First-principles data

Crystal  Space group  Functional  Result
orthorhombic MnIrO4  Cmmm  r²SCAN+U  ΔE_hull 11 meV atom⁻¹; electronic DOS g(EF) 0.21 per eV per atom; bare linear specific-heat coefficient γb 2.94 mJ/(mol K²); volumetric mass density 8.42 g/cm³; E_form (SOC) -1.445 eV/atom
orthorhombic Y6ZnSe4  Cmcm  r²SCAN+rVV10  ΔE_hull 24 meV atom⁻¹; E_coh per atom 5.08 eV/atom; electronic DOS g(EF) 0.66 per eV per atom; bare linear specific-heat coefficient γb 17.2 mJ/(mol K²); volumetric mass density 5.54 g/cm³
hexagonal NbVSe4  P-6m2  r²SCAN+rVV10  ΔE_hull 26 meV atom⁻¹; E_coh per atom 4.67 eV/atom; electronic DOS g(EF) 0.21 per eV per atom; bare linear specific-heat coefficient γb 2.94 mJ/(mol K²); volumetric mass density 5.88 g/cm³
rhombohedral BaAuGa2  R-3m  DFT-r2SCAN  ΔE_hull 98 meV atom⁻¹; E_coh per atom 3.33 eV/atom; electronic DOS g(EF) 0.68 per eV per atom; bare linear specific-heat coefficient γb 6.44 mJ/(mol K²); volumetric mass density 7.70 g/cm³; E_form (SOC) -0.565 eV/atom
Ca4GaSi3  Pmm2  DFT-r2SCAN  ΔE_hull 0.0 meV atom⁻¹; E_coh per atom 3.76 eV/atom; electronic DOS g(EF) 0.22 per eV per atom; bare linear specific-heat coefficient γb 4.08 mJ/(mol K²); volumetric mass density 2.68 g/cm³
Sr2ZnIn2  C2/m  DFT-r2SCAN  ΔE_hull 26 meV atom⁻¹; E_coh per atom 2.44 eV/atom; electronic DOS g(EF) 0.69 per eV per atom; bare linear specific-heat coefficient γb 8.15 mJ/(mol K²); volumetric mass density 5.14 g/cm³
orthorhombic CmFeC2  Amm2  DFT-r2SCAN  ΔE_hull 23 meV atom⁻¹; E_coh per atom 6.07 eV/atom; electronic DOS g(EF) 0.10 per eV per atom; bare linear specific-heat coefficient γb 0.29 ×10⁻⁴ k_B/K per atom; volumetric mass density 10.4 g/cm³; total moment μ_tot 0.00 μB per formula unit
monoclinic Co3IrTe8  C2/m  r²SCAN+rVV10  ΔE_hull 34 meV atom⁻¹; E_coh per atom 3.74 eV/atom; electronic DOS g(EF) 0.46 per eV per atom; bare linear specific-heat coefficient γb 13.0 mJ/(mol K²); volumetric mass density 8.36 g/cm³; E_form (SOC) -0.196 eV/atom
tetragonal Sc2MnGa8  P4/mmm  DFT-r2SCAN  ΔE_hull 8 meV atom⁻¹; E_coh per atom 3.51 eV/atom; electronic DOS g(EF) 0.35 per eV per atom; bare linear specific-heat coefficient γb 9.1 mJ/(mol K²); volumetric mass density 6.34 g/cm³
monoclinic CsCu2Mn3Te6  C2/m  r²SCAN+rVV10  ΔE_hull 17 meV atom⁻¹; E_coh per atom 3.39 eV/atom; electronic DOS g(EF) 0.38 per eV per atom; bare linear specific-heat coefficient γb 10.8 mJ/(mol K²); volumetric mass density 6.14 g/cm³; E_form (SOC) -0.516 eV/atom
hexagonal YPd2Al3  P6/mmm  DFT-r2SCAN  ΔE_hull 0.0 meV atom⁻¹; E_coh per atom 4.75 eV/atom; electronic DOS g(EF) 0.37 per eV per atom; bare linear specific-heat coefficient γb 5.28 mJ/(mol K²); volumetric mass density 6.07 g/cm³
orthorhombic Ba3Au2Ge2  Immm  DFT-r2SCAN  ΔE_hull 83 meV atom⁻¹; E_coh per atom 3.64 eV/atom; electronic DOS g(EF) 0.51 per eV per atom; bare linear specific-heat coefficient γb 8.47 mJ/(mol K²); volumetric mass density 7.10 g/cm³; E_form (SOC) -0.675 eV/atom